Calculated properties

cesium thulium lutetium oxide Cs2TmLuO4 (P-3m1)
functional: r2SCAN meta-GGA
energy of formation: -2.91 eV/atom

cobalt indium phosphide Co3In3P4 (P2_1/m)
functional: r2SCAN+rVV10
energy of formation: -0.31 eV/atom

Cs2Te2S (Cc)
functional: r2SCAN+rVV10
energy of formation: -0.96 eV/atom

scheelite gadolinium tantalate
functional: r2SCAN meta-GGA
energy of formation: -3.50 eV/atom

Pb3ZnS3Te (R3m)
functional: PET-MAD-S 1.6 (machine-learned potential)
energy of formation: -0.59 eV/atom

Nb2MnB2 (P4/mbm)
functional: r2SCAN meta-GGA
energy of formation: -0.64 eV/atom

intermetallic Mo3Cu2 (I4/mmm)
functional: HSE06 hybrid DFT
energy of formation: 0.33 eV/atom

PbSnS2 (R-3m)
functional: r2SCAN+rVV10+SOC
energy of formation: -0.55 eV/atom

CuAlSi (P63/mmc)
functional: r2SCAN meta-GGA
energy of formation: 0.22 eV/atom

sodium iron tin oxide NaFeSnO4 (Pmc2_1)
functional: r2SCAN+U
energy of formation: -1.87 eV/atom

Rb2InAsBr6 (R-3)
functional: HSE06 hybrid DFT
energy of formation: -1.15 eV/atom

TaTiMo2 (Cmmm)
functional: optPBE-vdW
energy of formation: -0.08 eV/atom

beta-lead(II) oxide (Pbcm)
functional: rev-vdW-DF2
energy of formation: -1.18 eV/atom
measured: formation enthalpy -217.8 kJ/mol, or -1.129 eV/atom (298.15 K, yellow form)

intermetallic LaAu2Ga3 (C2/m)
functional: r2SCAN meta-GGA
energy of formation: -0.59 eV/atom

copper(II) orthovanadate (P-1)
functional: HSE06 hybrid DFT
energy of formation: -1.65 eV/atom

Ge3P2As (C2/m)
functional: GGA-PBEsol
energy of formation: 0.01 eV/atom